First-principles data

CsH6IrKRb (#216) by LDA -> unit cell volume (Z = 4) 616.2 Å³
GaInP2 (#156) by GFN1-xTB (tight binding) -> unit cell volume 96.44 Å³, number of formula units Z 1
Cs3I5Li2 (#44) by AM05 (remark: doubtful: it relaxed to a cell whose proportions differ from the given one's by over 8%) -> unit cell volume (20 atoms) 854.0 Å³, volume per atom 42.70 Å³
Ag2CuAl4 (P4/mmm) by GGA-PBEsol -> unit cell volume (Z = 1) 112.7 Å³
tin dioxide (SnO2) (#181) by MACE-MPA-0 (machine-learned potential) -> unit cell volume (9 atoms) 206.6 Å³
zinc-blende GaAs (F-43m) by r²SCAN -> unit cell volume (Z = 4) 182.0 Å³
NbP (I41md) by GGA-PBE -> unit cell volume 127.9 Å³, number of formula units Z 4
germanium nitride (Ge3N4) (#220) by GGA-PBE -> unit cell volume 324.8 Å³, number of formula units Z 4